DFT results

crystal  symmetry  theory  result
RhCuAl4  P4/mmm  DFT-PBEsol  unit cell volume (6 atoms) 98.63 Å³
AlGa$_7$N$_5$As$_3$  P3m1  DFT-PBEsol  unit cell volume (16 atoms) 239.7 Å³
In5GeS4  I4/m  DFT-PBEsol  unit cell volume 435.2 Å³; number of formula units Z 2
AlZnCuNi  F$\bar{4}$3m  DFT-PBEsol  unit cell volume (Z = 4) 192.8 Å³; volume per atom 12.05 Å³
Mn$_2$Y$_2$Ca$_2$O$_9$  P321  DFT-HSE06  unit cell volume 533.2 Å³; number of atoms in the cell 45
BiHg$_2$Ca  I4/mmm  r2SCAN+rVV10  unit cell volume 209.0 Å³; number of atoms in the cell 8
Bi$_2$SnSe$_4$  F222  GFN1-xTB (tight binding)  unit cell volume 712.8 Å³; number of formula units Z 4
CoNiAu2Sn8  I4/mmm  vdW-DF3-opt1  unit cell volume (Z = 2) 536.9 Å³
β′-ZnAu  -  WC  unit cell volume 30.68 Å³; number of formula units Z 1; volume per atom 15.34 Å³
GaLa$_3$  Pm$\bar{3}$m  DFT-r2SCAN  unit cell volume (4 atoms) 120.1 Å³
Ta$_6$CN$_2$  P312  BEEF-vdW  unit cell volume 122.6 Å³; number of atoms in the cell 9
Bi$_3$Ba  Pm$\bar{3}$m  DFT-r2SCAN  unit cell volume (Z = 1) 136.4 Å³